Task: estimate the DFT-r2SCAN result for GaAl5As6 (space group P3m1).
Answer: cell volume V (Z = 1) 274.4 Å³ and volume per atom 22.86 Å³

Task: estimate the PBE+D3(BJ) result for 1T-titanium diselenide (space group P-3m1).
Answer: cell volume V 61.59 Å³, number of formula units Z 1 and volume per atom 20.53 Å³

Task: estimate the DFT-PBEsol result for InGa2As3 (space group P63mc).
Answer: cell volume V 293.6 Å³ and number of atoms in the cell 12

Task: estimate the PET-MAD-S 1.6 (machine-learned potential) result for InAl3N4 (space group P3m1).
Answer: cell volume V 93.19 Å³ and number of formula units Z 1